Computed values

We ran HSE03 on LuCu4 (I4/m) and found that its unit cell volume is 149.2 Å³ and its number of atoms in the cell is 10.
We ran r²SCAN on AlRb2HF4 (#123) and found that its unit cell volume is 141.8 Å³ and its number of atoms in the cell is 8.
We ran r²SCAN on SrHg2In2 (I4/mmm) and found that its unit cell volume is 272.7 Å³, its number of formula units Z is 2 and its volume per atom is 27.27 Å³.
We ran GGA-PBEsol on Zn2AuBaSi (#107) and found that its unit cell volume is 207.0 Å³ and its number of atoms in the cell is 10.
We ran GFN1-xTB (tight binding) on In4GaYN6 (P3) and found that its unit cell volume (12 atoms) is 159.4 Å³.
When ScHf4Fe5 (P4/mmm) is calculated with GGA-PBEsol, the unit cell volume is 147.3 Å³ and the number of formula units Z is 1.
When Ta2AlLaO8 (#10) is calculated with r2SCAN+rVV10, the unit cell volume is 146.3 Å³, the number of atoms in the cell is 12 and the volume per atom is 12.19 Å³.
We ran MACE-MPA-0 (machine-learned potential) on corundum-type titanium sesquioxide (#167) and found that its unit cell volume (hexagonal axes) is 316.8 Å³ and its number of atoms in the cell is 30.
When GaSc2N3 (#71) is calculated with r²SCAN, the unit cell volume is 130.3 Å³ and the number of atoms in the cell is 12.
When body-centered cubic lithium metal is calculated with GGA-PBEsol, the unit cell volume is 40.54 Å³ and the number of atoms in the cell is 2.
We ran LDA on KSnAs (R3m) and found that its unit cell volume (hexagonal axes, Z = 3) is 266.2 Å³.
When AlGaN2 (#166) is calculated with GGA-PBEsol, the unit cell volume (hexagonal axes) is 106.4 Å³ and the number of formula units Z is 3.
When Sr2Ni2In3Sn3 (C2) is calculated with MACE-MPA-0 (machine-learned potential), the unit cell volume is 503.5 Å³, the number of formula units Z is 2 and the volume per atom is 25.17 Å³.
We ran SCAN on La3Se4 (#220) and found that its unit cell volume (28 atoms) is 751.8 Å³.
When Ni4SiGe3 (#6) is calculated with r²SCAN, the unit cell volume is 103.5 Å³, the number of atoms in the cell is 8 and the volume per atom is 12.93 Å³.
When nickel digermanide (NiGe2) (#225) is calculated with r2SCAN+rVV10, the unit cell volume (Z = 4) is 181.7 Å³.